DFT results

## CuGa4Al (space group I4/mcm, No. 140)
r²SCAN results
volume of the unit cell (24 atoms): 393.6 Å³